MoVS$_3$Te in Pm, monoclinic was studied in PBE+D3(BJ), where its total magnetic moment equals 0.19 μB per formula unit.
Within r2SCAN+rVV10, TaSCl$_3$ in Pc, monoclinic is found to have a total magnetic moment of 0.00 μB per formula unit.
Within r2SCAN+rVV10, Mg$_7$AlSbTe$_7$ in Pmm2, orthorhombic is found to have a total magnetic moment of 0.00 μB per formula unit.
Within HISS, Co$_3$PdNi$_2$ in P4/mmm, tetragonal (remark: another spin order may be lower) is found to have a total magnetic moment of 7.72 μB per formula unit.
Within DFT-r2SCAN, PaOS in P4/nmm, tetragonal is found to have a total magnetic moment of 0.00 μB per formula unit.
ZnRh3Te6 in P-31m was studied in DFT-r2SCAN, where its total magnetic moment equals 0.00 μB per formula unit.
Within DFT-HSE06, NaLu$_2$NbO$_6$ in Pc, monoclinic is found to have a total magnetic moment of 0.00 μB per formula unit.
Within r2SCAN+rVV10, Ta$_4$VTe$_4$ in Pbam, orthorhombic is found to have a total magnetic moment of 0.33 μB per formula unit.
Within DFT-PBE, BiVTe$_4$ in P-6m2, hexagonal (remark: another spin order may be lower) is found to have a total magnetic moment of 0.89 μB per formula unit.
ScTi$_3$Sn$_7$SbO$_{16}$ in P2/m, monoclinic was studied in DFT-r2SCAN, where its total magnetic moment equals 0.00 μB per formula unit.
AgIn$_5$Po$_8$ in P-4, tetragonal was studied in r2SCAN+rVV10, where its total magnetic moment equals 0.00 μB per formula unit.
Pd$_2$TeSe in P-6m2, hexagonal was studied in DFT-r2SCAN, where its total magnetic moment equals 0.00 μB per formula unit.
Sr2MnBr6 in R-3 was studied in rev-vdW-DF2 (remark: another spin order may be lower), where its total magnetic moment equals 5.00 μB per formula unit.
Li$_3$ZnMoO$_5$ in P-1, triclinic was studied in DFT-r2SCAN, where its total magnetic moment equals 0.00 μB per formula unit.
CaRe2O8 in P-3 was studied in DFT-r2SCAN, where its total magnetic moment equals 0.00 μB per formula unit.
Y12Cu6Bi in Im-3 was studied in DFT-r2SCAN, where its total magnetic moment equals 1.19 μB per formula unit.